Calculated properties

Formula  Symmetry  Case  Method  Electronic heat capacity coefficient γ [mJ/(mol K²)]
Ti₆SnSb₂  -  (101̄0)-oriented film, film thickness ~12 Å, plane indexed on the ordered lattice, Zr replacing the outermost Ti atoms  PBEsol+DMFT  39.231
VSn₃S₇Se  #156  (0001) biaxial strain, ε = -1%  PBEsol+DMFT  67.19